Simulation summary

r²SCAN predicts that CaGeN (P4/nmm) (+2% uniaxial strain along [001]) has a mean transverse strain of -0.371 %. r²SCAN predicts that SrRuPdSn₂ (P4/nmm) has a plasma frequency of 4.02 eV, a rms Fermi velocity of 5.24 ×10⁵ m/s, a resistivity times mean free path of 17.3 ×10⁻¹⁶ Ω m², a lowest plasma frequency of 2.90 eV, a highest plasma frequency of 4.48 eV and a resistivity times mean free path along best axis of 14.2 ×10⁻¹⁶ Ω m². r²SCAN gives Rh₃Sn (I4/mmm) a colour CIELAB (L*) of 85, a colour CIELAB (a*) of 0.00, a colour CIELAB (b*) of 2 and a colour CIELAB (C*) of 2. r²SCAN gives HfTaGaC (P-3m1) (+1% biaxial strain in the (11-20) plane) a lowest optical phonon at the zone centre (negative if imaginary) of 56.40 cm⁻¹. HSE gives GdScCl₆ (C2) a computed least direct gap of 5.32 eV. r2SCAN+U gives Tl3Mg2NiF9 (P-3m1) a field gradient Vzz (Mg) of 0.013 ×10²¹ V/m², a field gradient's asymmetry (Mg) of 0.04, a quadrupole coupling size (Mg) of 0.065 MHz, a highest NQR line (Mg) of 0.019 MHz and a field gradient Vzz (Ni) of 0.00 ×10²¹ V/m². LDA gives Sc₂ZrZn (P4/mmm) a volume of 19.4 Å³ per atom. r2SCAN+rVV10 predicts that Rb2Ag2PuTe4 (C2/m) has a nearest neighbours (Ag–Te) of 2.81 Å, a nearest neighbours (Pu–Te) of 3.07 Å and a nearest neighbours (Rb–Te) of 3.63 Å. r2SCAN+rVV10 predicts that non-crystalline HfZrAlOxNy (Hf:Zr:Al = 48:31:21, O:N = 93:7) (remark: a learned potential made the glass) has an electronic dielectric constant of 4.45 and a static dielectric constant of 20.0. r²SCAN gives PtAuZn₂ (Pmmm) an absorption of a small sphere in water (400 to 700 nm) of 23 μm²/μm³ and an absorption of a small sphere in water (700 to 1350 nm) of 3.7 μm²/μm³. r2SCAN+rVV10 gives a WSi₂ (001) [I4/mmm]/GaN (101̄0) [P6₃mc] stack a shortest distance across of 1.82 Å and an interface dipole of 0.489 eV. PET-MAD-S 1.6+D3(BJ) (machine-learned potential) gives BaMgS₂O₈ (R3̄) a lowest optical phonon at the zone centre (negative if imaginary) of 102.2 cm⁻¹, a mean lattice thermal conductivity at 300 K of 2.842 W/(m K), a lattice thermal conductivity across the c axis at 300 K of 3.295 W/(m K), a lattice thermal conductivity along the c axis at 300 K of 1.937 W/(m K) and a mean lattice thermal conductivity at 300 K with a single isotope of each element of 2.856 W/(m K). r2SCAN+rVV10 gives SrLa₄Zn₅ (P4/mmm) a volume of 26.5 Å³ per atom. r²SCAN gives Ca2PtZn4Ga3 (P-4m2) a states at the Fermi level of 0.42 per eV per atom. r2SCAN+rVV10 predicts that Cs₆AuH₃Br₂ (C2/m) has an electron density of states mass of 1.4 m_e, an effective density of conduction states at 300 K of 4.3e+19 per cm³, a distance to the next conduction band of 0.54 eV, a hole mass of 2.3 m_e, a hole density of states mass of 3.3 m_e and an effective density of valence states at 300 K of 1.5e+20 per cm³. r2SCAN with HSE06 band edges gives an oxygen atom occupying a sulfur lattice site (O_S) in marcasite FeS₂ an emission width at 300 K (hole capture at charge -1) of 0.37 eV. r2SCAN with HSE06 band edges gives a strontium monovacancy (V_Sr) in Sr₂TiO(PO₄)₂ (Cc) (site at -0.0 0.04 -0.0, multiplicity 4, Wyckoff letter a) a transition level above valence band (+1/-1) of 1.25 eV, a transition level below conduction band (+1/-1) of 3.29 eV, a transition level above valence band (-1/-2) of 1.52 eV and a transition level below conduction band (-1/-2) of 3.02 eV. r²SCAN predicts that BaPd₂S₄ (P2₁/m) (evaluated at temperature T = 600 K) has a cubic forces at classical thermal displacements percent of harmonic of 25, a four phonon percent of heat carrying phonons scattering of 13 and a tunnelling percent of conductivity of 12. r2SCAN+rVV10 predicts that RaMg2Se3 (Immm) has an energy above hull of 18 meV/atom, a cohesive energy of 3.96 eV/atom, a density of 5.26 g/cm³ and a formation energy with spin-orbit coupling of -1.723 eV/atom. r²SCAN gives Nb₂WSi₃C₆ (P3m1) (uniaxially strained by -2% along [11̄00]) a mean transverse strain of 0.489 %. HSE gives LiIn₂TiCl₆ (P1̄) a computed least direct gap of 2.69 eV. r2SCAN+rVV10 predicts that Ca₂SnAs₂ (P4/mbm) has a mean Bader charge (Ca) of 1.40 e, a mean Bader charge (Sn) of 0.06 e and a mean Bader charge (As) of -1.43 e. r²SCAN predicts that Sr₂Ga₃Al (P6̄m2) has a field gradient Vzz (Sr) of -0.82 ×10²¹ V/m², a field gradient's asymmetry (Sr) of 0.00, a quadrupole coupling size (Sr) of 6.05 MHz, a highest NQR line (Sr) of 1.01 MHz, a field gradient Vzz (Al) of 1.83 ×10²¹ V/m² and a field gradient's asymmetry (Al) of 0.00. HSE gives Tl3Ni2F7 (Cmmm) a sizes of the largest moments within atomic spheres (Ni) of 1.74 μB. r²SCAN gives TmPtGa (Pnma) a resistivity times mean free path along worst axis of 24.2 ×10⁻¹⁶ Ω m². r2SCAN+rVV10 predicts that La₃Y₄Te₈ (C2/m) has a volume of 33.0 Å³ per atom. PET-OMat-S (machine-learned potential) gives LaZnHfAs₃ (P2₁/m) a bulk modulus of 67 GPa. r2SCAN+rVV10, for its lowest face gives Ca₄GeSeS₄ (C2/m) a surface energy of 0.58 J/m² and a surface ionisation energy of the face of 3.91 eV. r2SCAN+rVV10 predicts that the (100) surface plane of TlSb₁₅Br₄₈ (Cm) has a surface energy of 0.15 J/m². r²SCAN predicts that Ce₅Ti₂O₁₂ (C2/m) has a computed band gap of 0.00 eV. r²SCAN gives Mg₈Ir₂Zn (C2/m) an interband ε2 (0.5 eV) of 68, an interband ε2 (0.75 eV) of 57, an interband ε2 (1 eV) of 39, an interband ε2 (1.25 eV) of 34, an interband ε2 (1.5 eV) of 29 and an interband ε2 (2 eV) of 24. r²SCAN gives KNaPrTaO₅ (P4/nmm) a field gradient Vzz (K) of 1.77 ×10²¹ V/m², a field gradient's asymmetry (K) of 0.00, a quadrupole coupling size (K) of 2.59 MHz, a highest NQR line (K) of 1.29 MHz, a field gradient Vzz (Na) of 0.64 ×10²¹ V/m² and a field gradient's asymmetry (Na) of 0.00.